## ScZr3 (P4/mmm)
r2SCAN results
calculated band-gap energy: 0.0 eV

## Sm2Co15Ga2 (R-3m)
r2SCAN results
density of electronic states at εF: 0.65 per eV per atom

## ordered SrSe0.25S0.75 (C2/m)
r2SCAN+rVV10 results
F_vib(50 K): 28 meV atom⁻¹
F_vib(100 K): 24 meV atom⁻¹
F_vib(200 K): 4 meV atom⁻¹
F_vib(298 K): -28 meV atom⁻¹
F_vib(600 K): -167 meV atom⁻¹
F_vib(1000 K): -411 meV atom⁻¹

## LaRhO3 (Cmcm)
r2SCAN results
conduction-band effective mass: 1.80 mₑ

## RbScO2(0001) surface (R-3m), terminated by a half-occupied layer of Rb over O
r2SCAN results
remark: The ionisation energy lies outside the usual range, so it may be wrong
out-of-plane displacement of outer rubidium atoms (positive away from the slab centre): -0.29 angstrom

## UPtGa5 (P4/mmm)
r2SCAN results
remark: metallic, and in good metals electrons carry most of the heat
bulk modulus divided by modulus of rigidity: 1.63
longitudinal sound velocity: 4.36 km s⁻¹
transverse sound velocity: 2.54 km s⁻¹
average sound speed v_avg: 2.81 km s⁻¹
Debye temperature: 317 K
κ_min: 0.75 W/m·K

## GaAl2Bi3 (P3m1)
optPBE-vdW results
second-order elastic constant C44: 15.71 GPa
νH: 0.265
polycrystalline longitudinal elastic wave velocity vl: 3.219 km s⁻¹
S-wave velocity of the polycrystalline material: 1.820 km s⁻¹
Debye temperature from elastic constants: 186.6 K

## Rb2CdZrO4 (I-4)
AK13 results
conduction-band effective mass: 1.08 mₑ

## SnGe6Si (P3m1), at 1.5 GPa
r2SCAN results
softest optical mode frequency at q = 0 (negative if unstable): 44.86 1/cm

## Zr3Pd5 (P4/mmm)
r2SCAN results
mean atomic volume: 18 A^3/atom

## cubic BP (110)/SiC (110) [F-43m]
r2SCAN+rVV10 with HSE06 band edges results
remark: this method missed its lab check
conduction band step from the substrate to the film: 1.29 eV

## CaAuGa2Al (Imm2)
r2SCAN results
5d orbital population per Au atom (occupied states): 9.6
band center ε_5d − EF of occupied Au states: -5.41 eV
4s orbital population per Ga atom (occupied states): 1.1
band center ε_4s − EF of occupied Ga states: -6.62 eV
4p orbital population per Ga atom (occupied states): 2.5
band center ε_4p − EF of occupied Ga states: -3.21 eV

## Ge2Bi2Se5 (R3m)
rev-vdW-DF2 results
bulk modulus: 34 GPa

## chalcopyrite CuBS2 (110)/trigonal Sm2O2S (0001) interface
r2SCAN+rVV10 results
work of separation: 0.442 J/m2
d_min (film–substrate): 1.99 angstrom
dipole potential step across the interface: 0.545 eV

## Ba3AuAs (C2/m)
r2SCAN+rVV10 results
site-resolved magnetic moment (Au): 0.08 μB

## Ca5Sn3 (P6_3/mcm)
r2SCAN results
ΔHf: -0.7 eV per atom

## bcc Na (110)/tetragonal AgAlSe2 (101) interface
r2SCAN+rVV10 results
d_min (film–substrate): 2.80 angstrom
dipole potential step across the interface: -1.72 eV

## Cr2IrC (P63/mmc)
r2SCAN results
magnitude of the Cr spin magnetic moment with spin-orbit coupling: 1.49 μB

## Ca2Y2Rh3 (R-3m)
r2SCAN results
remark: metallic, and in good metals electrons carry most of the heat
bulk modulus divided by modulus of rigidity: 2.48
longitudinal sound velocity: 4.02 km s⁻¹
transverse sound velocity: 2.06 km s⁻¹
average sound speed v_avg: 2.31 km s⁻¹
Debye temperature: 242 K
κ_min: 0.56 W/m·K

## NaCl-type HfC, point defect Ni_Hf, site fraction 1/16
LDA results
DOS within ~0.4 eV of EF: 0.211 states/eV per atom

## Cu3Au5In (Imm2)
HISS results
mean atomic volume: 16 A^3/atom

## C32H30N2O8 (P1)
r2SCAN+rVV10 results
2p orbital population per C atom (occupied states): 2.7
occupied C 2p band center relative to the valence band maximum: -5.07 eV
1s orbital population per H atom (occupied states): 0.7
occupied H 1s band center relative to the valence band maximum: -5.65 eV
2p orbital population per O atom (occupied states): 4.4
occupied O 2p band center relative to the valence band maximum: -4.07 eV

## Sn3SeS3 (P21/m)
r2SCAN+rVV10 results
mean Sn on-site force constant: 105 N/m
mean Se on-site force constant: 95 N/m
mean S on-site force constant: 95 N/m

## HfC on top of AlGaSb2 (001)
r2SCAN with HSE06 band edges results
remark: this method failed a lab check: a barrier's change between two contacts on one III–V crystal; this method failed a lab check: a barrier's change between two nitrides or other such compounds on Si or Ge
n-type barrier height: 0.52 eV
p-type barrier height: 0.33 eV